Computed values

1. Ba2Si3O8 (P21/c): r²SCAN vibrational contribution to the entropy at 50 K 27 J/(mol K), vibrational contribution to the entropy at 100 K 81 J/(mol K), vibrational contribution to the entropy at 200 K 178 J/(mol K), vibrational contribution to the entropy at 298 K 257 J/(mol K), vibrational contribution to the entropy at 600 K 436 J/(mol K), vibrational contribution to the entropy at 1000 K 586 J/(mol K); vs experiment: standard entropy = 258.2 J/(mol K) (298 K)